DFT results

According to HSE06, Sr2Ge3O8 (space group P21/c) has a computed band gap of 4.86 eV.
According to r2SCAN, CsPrMo$_{2}$O$_{8}$ (space group Pccm) has an electrons per atom (filled shells, O 2p) of 4.8 and a band centre from the valence band top (filled shells, O 2p) of -1.87 eV.
According to r2SCAN, Rb$_{3}$AuH$_{6}$ (space group I4/mmm) has a volume of 20.3 Å³ per atom.
According to r2SCAN, Sc$_{4}$RuIr$_{2}$Sn (space group R$\bar{3}$m) has an interband ε2 (3 eV) of 10 and an interband ε2 (5 eV) of 13.
According to r2SCAN, Au$_{6}$Ga$_{2}$Al (space group C2/m) has a unscreened plasma energy of free electrons of 6.73 eV, a least unscreened plasma energy over polarisations of 6.19 eV, a plasmonic quality −ε1/ε2 at 633 nm of 1.1, a sunlight absorbed by an opaque piece of 24 %, a daylight through a 10 nm film of 23 % and a width of hyperbolic range of 0.00 eV.
According to HSE06, Mg on Ga's site in GaAl7O12 (space group R-3) (remark: further charges may be stable) has a transition level above valence band (+1/0) of 0.39 eV, a transition level below conduction band (+1/0) of 7.06 eV, a transition level above valence band (0/-1) of 0.67 eV and a transition level below conduction band (0/-1) of 6.78 eV.
According to r2SCAN+U, Rb$_{3}$PuCl$_{6}$ (space group P2$_{1}$/c) has a magnetisation of 0.16 T.
At the r2SCAN+rVV10 level, Fm-3m Pb(111) on P-3m1 PtS2(0001) (remark: this method failed a lab check: work of separation) shows a work of separation of 0.652 J/m².
According to HSE06, Rb2CaHfTe4 (space group P2/m) has a computed band gap of 1.00 eV.
According to r2SCAN+U, Na$_{2}$Fe$_{2}$NpO$_{6}$ (space group Cm) has a sizes of spin moments (with spin-orbit coupling, Fe) of 3.44 μB and a sizes of spin moments (with spin-orbit coupling, Np) of 1.01 μB.
At the r2SCAN level, Ca$_{3}$Pa$_{2}$PuP$_{6}$ (space group C2/m) shows a site moments (Pa) of 0.21 μB and a site moments (Pu) of 4.74 μB.
At the r2SCAN+rVV10 level, Rb3PmTb2Se6 (space group C2/m) shows a hole mass (along b) of 0.53 m_e, a hole mass (along a) of 0.53 m_e and a hole mass (normal to the ab plane) of 3.3 m_e.
According to r2SCAN, Ca2H6Mn (space group #225) has a gap slope with pressure of 2.9 meV/GPa, a computed gap slope with log volume of -0.17 eV, a computed least direct gap slope with log volume of -0.17 eV, a log moment slope with log volume of 0.24 and a hydrostatic bulk modulus of 60.2 GPa.
According to r2SCAN with spin–orbit coupling, C8H12B2N4O5 (space group P21212) has a r2SCAN gap with the coupling of 3.63 eV.
At the r2SCAN+rVV10 level, Cs$_{2}$Li$_{2}$TiS$_{4}$ (space group P4$_{2}$/mcm) shows an electrons per atom (filled shells, Cs 5p) of 6.0, a band centre from the valence band top (filled shells, Cs 5p) of -7.69 eV, an electrons per atom (filled shells, Ti 3d) of 2.7, an electrons per atom (filled shells, S 3p) of 5.0 and a band centre from the valence band top (filled shells, S 3p) of -1.48 eV.
According to r2SCAN with spin–orbit coupling, free carriers (electrons) in calciotantite (CaTa$_{4}$O$_{11}$) has a highest power factor over relaxation time (900 K) of 18 ×10¹⁰ W/(m K² s).
According to r2SCAN+U, Rb$_{2}$NpO$_{2}$F$_{4}$ (space group C2/m) has a computed least direct gap of 2.52 eV and a computed band gap with spin-orbit coupling of 2.12 eV.
According to r2SCAN, V$_{2}$IrPt$_{8}$ (space group C2/m) has a plasma frequency of 3.29 eV, a rms Fermi velocity of 2.55 ×10⁵ m/s, a resistivity times mean free path of 13.0 ×10⁻¹⁶ Ω m², a lowest plasma frequency of 2.83 eV, a highest plasma frequency of 3.70 eV and a resistivity times mean free path along best axis of 10.8 ×10⁻¹⁶ Ω m².
According to r2SCAN, V$_{4}$Co$_{5}$Sb$_{5}$ (312) (space group I$\bar{4}$) (top layer Co, then V$_{4}$Co$_{3}$Sb$_{4}$, from the bulk band edges) has a surface ionization energy of 4.79 eV.
According to r2SCAN, L21 DyAg2In has a vibrational free energy (50 K) of 16 meV/atom, a vibrational free energy (100 K) of 8 meV/atom, a vibrational free energy (200 K) of -24 meV/atom, a vibrational free energy (298 K) of -67 meV/atom, a vibrational free energy (600 K) of -245 meV/atom and a vibrational free energy (1000 K) of -540 meV/atom.
At the HSE06 level, BaCu$_{2}$CdF$_{8}$ (space group I422) shows a computed band gap of 5.42 eV.
According to r2SCAN+rVV10, melt-quenched amorphous Ta$_{0.67}$La$_{0.33}$O$_{2.17}$ (remark: a learned potential made the glass; this method failed its lab check; its conductivities tend to be low) has a Allen-Feldman thermal conductivity at 300 K of 0.643 W/(m K) and a thermal diffusivity at 300 K of 0.297 mm²/s.
According to r2SCAN, As2FeNb2Ru (space group #6) has a bulk modulus of 199 GPa.
At the PBEsol level, CsIrF$_{6}$ (space group R$\bar{3}$m) (uniaxial strain ∥ [0001]: +1.5%, transverse dimensions constant) shows a net moment of 0.25 μB per atom.
At the PBEsol level, HfCrNi$_{6}$ (space group Pmm2) (constrained to the TaCrNi$_{6}$ lattice) shows a net moment of 0.00 μB per atom.
At the HSE06 level, a neutral Al-on-Ge antisite in Y3PtAl3Ge2 (space group P-62m) (27-atom cell, from the pure elements) (remark: doubtful: it includes the strain energy of another functional's geometry) shows a defect formation energy of 0.62 eV.
According to r2SCAN+rVV10 with HSE06 band edges, Ba$_{2}$ZnN$_{2}$(001) on top of SrAs(10$\bar{1}$0) has a valence offset (film less substrate) of 0.39 eV and a conduction offset (film less substrate) of 1.00 eV.
At the r2SCAN level, Mg$_{14}$MnSb (space group P$\bar{6}$m2) shows an electrons per atom (filled shells, Mn 3d) of 5.6, a band centre from the Fermi level (filled shells, Mn 3d) of -3.47 eV, an electrons per atom (filled shells, Sb 5s) of 1.9, a band centre from the Fermi level (filled shells, Sb 5s) of -9.76 eV, an electrons per atom (filled shells, Sb 5p) of 4.7 and a band centre from the Fermi level (filled shells, Sb 5p) of -3.42 eV.
At the r2SCAN level, SrZnCr$_{2}$O$_{8}$ (space group R$\bar{3}$) shows an electron mass (in the ab plane) of 4.2 m_e and an electron mass (along c) of 13 m_e.
According to r2SCAN, Ra$_{2}$ScO$_{3}$F (space group I4mm) has an energy of formation of -3.43 eV per atom.
According to r2SCAN+rVV10, La$_{2}$SnBi$_{4}$ (space group I4/mmm) has a states at Fermi level with spin-orbit coupling of 0.58 per eV per atom.
At the r2SCAN level, gallium(III) phosphide (GaP) (space group R$\bar{3}$m) shows an energy of formation of -0.37 eV per atom. Experimentally, GaP (sphalerite, F-43m) has a formation enthalpy of -24.9 kcal/mol (298 K, from cell with black phosphorus, emf).